DFT results

According to DFT-r2SCAN, AlEr₄ in I4/mmm (remark: 4f moments left out) has a magnetic moment per formula unit of 0.00 μB.